Computed values

Calculations on A15 Nb3Al (Pm-3n) with rev-vdW-DF2 yield a unit cell volume (Z = 2) of 138.2 Å³.

With DFT (PBEsol), we obtain for LaLuO3 (P3m1) a unit cell volume (5 atoms) of 70.51 Å³.

With rMS-RPBEl, we obtain for Zr2Ti2PdAu (I-4m2) a unit cell volume of 447.9 Å³ and a number of formula units Z of 4.

Calculations on Hg2Ru2O7 (Fd-3m) with r2SCAN+rVV10 yield a unit cell volume of 1059 Å³, a number of formula units Z of 8 and a volume per atom of 12.03 Å³.

Calculations on Sr$_{2}$GeO$_{4}$ (I4/mmm, No. 139) with vdW-DF3-opt2 yield a unit cell volume of 181.0 Å³, a number of formula units Z of 2 and a volume per atom of 12.93 Å³.

With r2SCAN+rVV10, we obtain for Cs2NaSbCl6 double perovskite (Fm-3m) a unit cell volume of 1217 Å³ and a number of atoms in the cell of 40.

With r2SCAN meta-GGA, we obtain for TaNi$_{2}$Zn (Fm$\bar{3}$m, No. 225) a unit cell volume of 205.3 Å³, a number of atoms in the cell of 16 and a volume per atom of 12.83 Å³.

Calculations on Mg3SiTe (P4/nmm) with r2SCAN meta-GGA yield a unit cell volume (Z = 2) of 263.1 Å³.